When zirconium trisulfide (P2_1/m, no. 11) is calculated with rev-vdW-DF2, the unit cell volume (8 atoms) is 166.1 Å³.
We ran r2SCAN+rVV10 on Sr2CuBi (Fm-3m, no. 225) and found that its unit cell volume (Z = 4) is 490.6 Å³.
When TaPd (P4/nmm, no. 129) is calculated with PBE, the volume of the unit cell (Z = 2) is 66.88 Å³ and the volume per atom is 16.72 Å³.
When HgBe3S2Te2 (P3m1) is calculated with PBEsol, the cell volume V is 166.8 Å³ and the number of formula units Z is 1.
When Ba2Sr2SbBr5 (Immm, no. 71) is calculated with r2SCAN (remark: doubtful: two programs disagree under PBEsol), the cell volume (20 atoms) is 779.1 Å³ and the volume per atom is 38.95 Å³.
We ran MACE-MPA-0 (machine-learned potential) on LaSi2 (Fddd) and found that its cell volume (Z = 8) is 513.9 Å³ and its volume per atom is 21.41 Å³.
We ran vdW-DF on Au5CuSn6 (P-3m1, no. 164) and found that its unit cell volume is 302.8 Å³, its number of atoms in the cell is 12 and its volume per atom is 25.23 Å³.
When CrNi5 (Cmmm, no. 65) is calculated with LDA (remark: doubtful), the unit cell volume (12 atoms) is 121.4 Å³.
When Sn3Ge3P2N6 (P-6) is calculated with MACE-MPA-0 (machine-learned potential), the unit cell volume is 248.9 Å³, the number of atoms in the cell is 14 and the volume per atom is 17.78 Å³.
When In5P3AsSb (R3m) is calculated with r2SCAN, the cell volume (hexagonal axes, 30 atoms) is 842.3 Å³.
When InB5As2Sb4 (P3m1, no. 156) is calculated with MACE-MPA-0 (machine-learned potential), the unit cell volume (12 atoms) is 232.4 Å³.
When La2FeAlO6 (I4/m) is calculated with PBEsol (remark: not the ground state), the conventional cell volume (20 atoms) is 227.3 Å³.
When VZrTa2Ge2 (I4mm, no. 107) is calculated with PET-MAD-S 1.6 (machine-learned potential), the unit cell volume (12 atoms) is 208.5 Å³ and the volume per atom is 17.38 Å³.
When LiMg(SO4)F (P-1) is calculated with r2SCAN, the cell volume (16 atoms) is 175.0 Å³.
When Zn16Zr15TiN32 (Pm, no. 6) is calculated with r2SCAN, the unit-cell volume (64 atoms) is 858.2 Å³ and the volume per atom is 13.41 Å³.
When SiC (Ama2) is calculated with optPBE-vdW, the cell volume V (16 atoms) is 184.4 Å³.
When Bi2MnO4 (P2_1/c, no. 14) is calculated with r2SCAN+U, the cell volume V (28 atoms) is 455.8 Å³ and the volume per atom is 16.28 Å³.
We ran r2SCAN on MnPd2As (Fm-3m) and found that its unit cell volume (Z = 4) is 244.6 Å³.
When Sr2AsH (P2_1/c, no. 14) is calculated with r2SCAN+rVV10, the cell volume V is 411.5 Å³, the number of atoms in the cell is 16 and the volume per atom is 25.72 Å³.
When scandium thiophosphate (P-1, no. 2) is calculated with r2SCAN+rVV10, the cell volume (Z = 2) is 263.5 Å³ and the volume per atom is 21.96 Å³.
When NaBaPt2P2 (P-6m2, no. 187) is calculated with PBEsol, the cell volume (6 atoms) is 128.8 Å³ and the volume per atom is 21.47 Å³.
When zinc-blende CdSe (F-43m) is calculated with rSCAN, the unit-cell volume is 229.5 Å³, the number of formula units Z is 4 and the volume per atom is 28.69 Å³.
When Hg6Se5Te (P3m1, no. 156) is calculated with PBEsol, the unit-cell volume (12 atoms) is 357.3 Å³ and the volume per atom is 29.78 Å³.
When NbIrCuAl (F-43m, no. 216) is calculated with PBEsol, the cell volume V (Z = 4) is 230.9 Å³.
When Mg2Ge2Se2STe3 (Cm) is calculated with MACE-MPA-0 (machine-learned potential), the volume of the conventional unit cell is 532.5 Å³, the number of formula units Z is 2 and the volume per atom is 26.63 Å³.
We ran r2SCAN+rVV10 on HgBe2Te3 (Pmn2_1, no. 31) and found that its cell volume V is 311.5 Å³, its number of atoms in the cell is 12 and its volume per atom is 25.96 Å³.
We ran r2SCAN on Sc2MoS (R-3m, no. 166) and found that its unit cell volume (hexagonal axes, 12 atoms) is 224.2 Å³ and its volume per atom is 18.68 Å³.
We ran r2SCAN on GaBPSb (R3m) and found that its unit cell volume (hexagonal axes, 12 atoms) is 231.1 Å³.
We ran SCAN+rVV10 on ZrRhPdCu (Pmmm, no. 47) and found that its cell volume V (Z = 1) is 59.24 Å³.
When TaCu2Co3Al3 (Amm2, no. 38) is calculated with r2SCAN, the volume of the conventional unit cell is 229.6 Å³ and the number of formula units Z is 2.
When MnP-type iron(II) sulfide (Pnma, no. 62) is calculated with r2SCAN+rVV10, the volume of the unit cell is 115.7 Å³, the number of formula units Z is 4 and the volume per atom is 14.46 Å³.
When Cu3Au3Ga (P6_3/m, no. 176) is calculated with r2SCAN, the unit cell volume (Z = 2) is 206.1 Å³.